DFT results

At the r²SCAN level, Li2S2O6 in R-3, no. 148 shows a net moment per formula unit of 0.00 μB. At the r²SCAN+rVV10 level, ErNa3Cl6 in Fddd, no. 70 (remark: 4f moments left out) shows a net moment per formula unit of 0.00 μB. According to LDA (VWN), bunsenite (nickelous oxide) (remark: not the ground state) has a net moment per formula unit of 0.00 μB. According to WC, Ni12PdCoMn2 in I4/mmm, no. 139 (remark: another spin order may be lower) has a net moment per formula unit of 15.24 μB. According to r²SCAN, Hf4Cr3C2N5 in R3m (remark: another spin order may be lower) has a net moment per formula unit of 7.80 μB. At the r²SCAN level, UAuSb2 in P4/nmm shows a net moment per formula unit of 0.00 μB. At the r²SCAN level, Ca3ZnO4 in P4/mmm shows a net moment per formula unit of 0.00 μB. According to r²SCAN+rVV10, In13Bi2Se21 in R-3, no. 148 has a net moment per formula unit of 0.00 μB. According to HSE06, Be2ZnN2 in R-3m, no. 166 has a net moment per formula unit of 0.00 μB. According to HSE06, Zn3Te2Se in Cc has a net moment per formula unit of 0.00 μB. According to PBE, La2Cr3Au9 in P-4m2 has a net moment per formula unit of 4.1 μB. According to r²SCAN, RhFeZr2 in Fm-3m, no. 225 has a net moment per formula unit of 1.07 μB. According to LDA, BiFeO3 (bismuth iron oxide) in R3c, no. 161 (remark: not the ground state) has a net moment per formula unit of 3.12 μB. At the r²SCAN+U+rVV10 level, CsCoWCl6 in P-6m2 shows a net moment per formula unit of 0.00 μB. According to r²SCAN, Lu2ZrO8Se in I-4, no. 82 has a net moment per formula unit of 0.00 μB. According to r²SCAN, BiPt63 in Fm-3m, no. 225 (remark: the magnetic order is undecided) has a net moment per formula unit of 12.71 μB. According to PBEsol, Fe2RbO6 in Fd-3m, no. 227 (remark: another spin order may be lower) has a net moment per formula unit of 6.94 μB. According to r²SCAN, Cr2Cu2Ba5O7Te2 in I4/mmm, no. 139 has a net moment per formula unit of 0.00 μB. According to vdW-DF-cx+SOC, Fe5Ti in F-43m, no. 216 (remark: doubtful) has a net moment per formula unit of 10.31 μB. According to r²SCAN, Fe2Co5Cs3Se10 in I-4m2, no. 119 has a net moment per formula unit of 0.00 μB. According to r²SCAN, TiNi (titanium nickelide) in I4/mmm, no. 139 has a net moment per formula unit of 0.00 μB. At the r²SCAN level, AgAsSe in Pnma, no. 62 shows a net moment per formula unit of 0.00 μB. At the r²SCAN level, USiPO in Pmc21, no. 26 shows a net moment per formula unit of 0.00 μB. According to HSE06, PtMnGe in P-6m2, no. 187 has a net moment per formula unit of 4.06 μB.